Simulation summary

According to r2SCAN, Ti$_{3}$ZnAl (#63) has a modulus of elasticity in shear of 60.2 GPa, an E-modulus of 153 GPa, a Poisson coefficient of 0.27, a volumetric mass density of 4.86 g/cm3, an inverse volume compressibility of 112 GPa and a universal anisotropic index of 2.1.
At the MN15-L level, VSnSSe$_{3}$ (#8) shows a calculated band gap E$_{g}$ of 0.0 eV.
At the r2SCAN level, CaTiPt$_{2}$Ga$_{2}$ (#164) (remark: metallic, and in good metals electrons carry most of the heat) shows a Pugh's ductility index (B/G) of 2.59, a longitudinal sound velocity of 4.03 km/s, a v$_{t}$ of 2.03 km/s, a mean sound velocity v$_{m}$ of 2.28 km/s, a T$_{D}$ of 257 K and a minimal lattice thermal conductivity (k$_{min}$) of 0.64 W m-1 K-1.
At the r2SCAN with HSE06 band edges level, CdY on amorphous HfSiO4 (remark: a learned potential made the glass; doubtful) shows a p-type Schottky barrier height of 5.11 eV.
According to r2SCAN, antifluorite magnesium plumbide (at 300 K) has a phonon frequency below which 50% of the heat is carried of 52 cm⁻¹ and a phonon frequency below which 90% of the heat is carried of 176 cm⁻¹.
According to r2SCAN+rVV10, CaSe$_{2}$ (#15) has a main component V$_{zz}$ of the EFG tensor at Ca of 0.55 ×10²¹ V/m², an electric field gradient asymmetry η at the calcium nucleus of 0.99, a size of the Ca NMR quadrupolar coupling C$_{Q}$ of 0.544 MHz, a highest Ca NQR frequency of 0.104 MHz, a main component V$_{zz}$ of the EFG tensor at Se of 55.8 ×10²¹ V/m² and an electric field gradient asymmetry η at the selenium nucleus of 0.11.
At the r2SCAN level, Cs2ZrF6 (P-3m1) shows a high-frequency dielectric constant of 2.25, an ionic dielectric constant of 5.26, a refractive index of 1.50, a birefringence of 0.025, a sub-gap reflectivity R of 0.040 and an electronic contribution to the polarizability of 12.4 Å³ per formula unit.
According to r2SCAN+U+rVV10, Mn(SO4)2·2H2O (P-1) has a valence-band hole effective mass at an angle of 3° to a of 3.7 m_0 and a hole effective mass m$_{h}$* at 14° from the (001) normal of 34 m_0.